DFT results

1. Au4Si (I-42m): r2SCAN meta-GGA density ρ 15.03 g/cc, formation energy with respect to competing phases -15 meV/atom, cohesive energy per atom 3.69 eV/atom, Fermi-level density of states 0.10 per eV per atom
2. CaPtSi2 (P63/mmc): r2SCAN meta-GGA density ρ 6.483 g/cc, mean nearest-neighbor separation 2.599 Å, unit-cell parameter a 4.072 Å, c-axis lattice parameter 10.39 Å, mean distance d_avg of the 6 nearest atoms from the Pt site 2.468 Å